Q: What does r2SCAN meta-GGA give for cubic AlCrHfRu (F4̄3m)?
A: The modulus of elasticity in shear is 106 GPa, the Young's modulus of elasticity is 263 GPa, the Poisson coefficient is 0.24, the density is 9.62 g cm⁻³, the modulus of hydrostatic compression is 169 GPa and the A^U is 0.15.